Calculated properties

Hf6ZnAl2 (P-62m) | r²SCAN | small-sphere absorption in water over the 400–700 nm range 17 μm²/μm³ | small-sphere absorption in water over the 700–1350 nm range 5.0 μm²/μm³
WC-type NbN (No. 187) | r²SCAN | small-sphere absorption in water over the 400–700 nm range 5.5 μm²/μm³ | small-sphere absorption in water over the 700–1350 nm range 1.9 μm²/μm³